Simulation summary

## Be2HgTe3 (space group Imm2, No. 44)
r²SCAN+rVV10 results
cell volume: 934.2 Å³
number of atoms in the cell: 36
volume per atom: 25.95 Å³